First-principles data

At the HSE06 level, Pb₂BaS₃ (I4/mmm, tetragonal) shows a total spin moment per formula unit of 0.00 μB.
At the revPBE level, Ba2ZrRuO6 (Fm-3m) shows a net moment per formula unit of 2.00 μB.